PBEsol gives CsYS<sub>2</sub> in P6<sub>3</sub>/mmc, no. 194 a lowest q = 0 optical phonon frequency ν<sub>opt</sub> (minus sign if imaginary) of 45.40 cm⁻¹, a κ<sub>l</sub>,avg (300 K) of 3.578 W m-1 K-1, an in-plane (⊥ c) lattice thermal conductivity at 300 K of 4.057 W m-1 K-1, a c-axis lattice thermal conductivity at 300 K of 2.620 W m-1 K-1 and a directionally averaged lattice thermal conductivity at 300 K without isotope scattering of 3.586 W m-1 K-1.